Within r2SCAN+rVV10 with dielectric-dependent hybrid r2SCAN band edges, tetragonal CuGaSe2 (101)/tetragonal CuInSe2 (101) (remark: not checked against measurements) is found to have a barrier height for holes going from the film to the substrate of 0.05 eV and a barrier height for electrons going from the substrate to the film of 0.59 eV. Within r²SCAN, Y3Mg3PdPtCu (P-6) is found to have a free-carrier plasma energy without interband screening of 3.61 eV, a lowest of the three principal unscreened plasma energies of 2.83 eV, a lowest plasmon energy ħω_pl of 11.89 eV, a plasmonic figure of merit −ε′/ε″ at 633 nm of 0.53, a percentage of solar radiation absorbed by an opaque slab of 35 % and a light transmittance τ_v of a 10 nm layer of 30 %.